DFT results

r²SCAN with HSE06 band edges gives Sc3GaO6 (R-3) a p-type limit of EF − EV of 0.98 eV.
r²SCAN predicts that orthorhombic Rh5CuAl6 (Immm) (remark: metallic, and in good metals electrons carry most of the heat) has a Pugh's ductility index (B/G) of 2.34, a longitudinal acoustic velocity of 6.34 km/s, a shear wave velocity of 3.31 km/s, an average sound velocity of 3.70 km/s, a Debye temperature of 466 K and a κL,min of 1.3 W/m·K.
TASK gives a neutral Co vacancy (4-fold site) in tetragonal Co5NiSe8 (I-4m2) (28-atom supercell) an electronic density of states near the Fermi level (within about 0.4 eV) of 0.587 states/eV per atom.
r²SCAN+U gives trigonal YCoTeO6 (P-31c) (temp. 600 K) a κ_lat (a axis) of 7.7 W/m·K, a lattice contribution to the b-axis thermal conductivity of 7.7 W/m·K and a lattice thermal conductivity along [001] of 5.2 W/m·K.
HSE06 gives orthorhombic EuCuScTe3 (Cmcm) a theoretical bandgap energy of 0.7 eV.
r²SCAN predicts that orthorhombic CoNiZn4 (Cmmm) has an average atomic basin volume of cobalt from Bader analysis of 13.2 Å³, an average atomic basin volume of nickel from Bader analysis of 13.2 Å³ and an average atomic basin volume of zinc from Bader analysis of 15.3 Å³.
r²SCAN+DMFT at 600 K predicts that monoclinic Ti5V2N8 (C2/m) (double counting: following, bands: r2scan, kelvin: 600) has a smaller of the magnetic-ion shares of the valence and conduction band edge states in DMFT, taken as 0 when no gap exists or a wide band sets it of 0.00 %.
vdW-DF2 gives rhombohedral Ni3S4 (R-3m) a formation energy per atom of -0.3 eV per atom. Experimentally, Ni3S4 (Fd-3m) has a formation enthalpy of -301.2 kJ/mol, or -0.446 eV/atom (298 K).
r²SCAN gives a (210)-oriented surface of orthorhombic LiSrSb (Pnma) a VBM depth below vacuum of 4.0 eV.
LDA (VWN) gives SrMg2InAl (I4mm) a theoretical bandgap energy of 0.0 eV.
r²SCAN+rVV10 with HSE06 band edges predicts that a Nb vacancy in tetragonal AgCu2NbSe4 (P-42m) has a number of unpaired spins in charge state +1 of 0.00, a number of unpaired spins in charge state 0 of 1 and a number of unpaired spins in charge state -2 of 1.
r²SCAN+rVV10 gives tetragonal NaGaTe2 (I4/mcm) a shortest Ga–Te bond length of 2.64 Å and a minimum Na–Na interatomic distance of 3.40 Å.